InGa3Te4 (space group Pm) | r2SCAN+rVV10 | net magnetic moment 0.00 μB per formula unit
α-gallium sesquioxide | r2SCAN | net magnetic moment 0.00 μB per formula unit
ZnAl2GeO6 (space group R3) | r2SCAN | net magnetic moment 0.00 μB per formula unit
AgBi₄Te₃ (silver bismuth telluride) (space group R3̄m, No. 166) | r2SCAN+D4 | net magnetic moment 0.00 μB per formula unit
Ti6AsSe8 (space group R-3) | r2SCAN | net magnetic moment 0.00 μB per formula unit
PdBi₃Ge₂O₁₁ (space group Pnnn, No. 48) | r2SCAN (remark: the magnetic order is undecided) | net magnetic moment 0.84 μB per formula unit
Ru₃P₄ (ruthenium phosphide) (space group C2/m, No. 12) | r2SCAN+rVV10 | net magnetic moment 0.03 μB per formula unit
Fe-Ir-Cd compound Fe₄IrCd₅ (space group P4/mmm, No. 123) | MS-B86bl (remark: another spin order may be lower) | net magnetic moment 10.86 μB per formula unit
CZGeS (Cu₂ZnGeS₄) (space group P4̄2m, No. 111) | r2SCAN | net magnetic moment 0.00 μB per formula unit
Ba2SnS4 (space group P21/c) | r2SCAN | net magnetic moment 0.00 μB per formula unit
Pt-Ga compound Pt₃Ga₇ (space group Im3̄m, No. 229) | PBE | net magnetic moment 0.00 μB per formula unit
Sc-Pt-Hg compound Sc₂Pt₂Hg (space group P4mm, No. 99) | r2SCAN | net magnetic moment 0.00 μB per formula unit
Mo-Rh-Ni compound MoRhNi (space group P6₃/mmc, No. 194) | WC (remark: another spin order may be lower) | net magnetic moment 0.68 μB per formula unit
CrMo₂C₂ (chromium molybdenum carbide) (space group R3̄m, No. 166) | HSE06 (remark: another spin order may be lower) | net magnetic moment 2.06 μB per formula unit
LiMgAuIn (space group F-43m) | PBEsol | net magnetic moment 0.00 μB per formula unit
Mn-Pt compound Mn₃Pt (space group P6₃/mmc, No. 194) | r2SCAN | net magnetic moment 3.66 μB per formula unit
Ho2NiAs2 (space group P63/mmc) | r2SCAN (remark: 4f moments left out) | net magnetic moment 0.00 μB per formula unit
EuPdCdCu (space group F-43m) | PBE (remark: another spin order may be lower) | net magnetic moment 7.05 μB per formula unit
Ba2Sc2O5 (space group Ima2) | r2SCANh | net magnetic moment 0.00 μB per formula unit
CrFeAs₂ (chromium iron arsenide) (space group Pmc2₁, No. 26) | PBEsol (remark: another spin order may be lower) | net magnetic moment 2.14 μB per formula unit
Cs₂CuAuCl₆ (cesium copper gold chloride) (space group I4/mmm, No. 139) | HSEsol | net magnetic moment 0.00 μB per formula unit
LiFeO₃ (lithium iron oxide) (space group Pnna, No. 52) | r2SCAN (remark: not the ground state) | net magnetic moment 3.0 μB per formula unit
ZnW₂VNbTi₂ (space group I4mm, No. 107) | r2SCAN | net magnetic moment 0.00 μB per formula unit
MgV2O6 (space group I4/mmm) | r2SCAN | net magnetic moment 0.00 μB per formula unit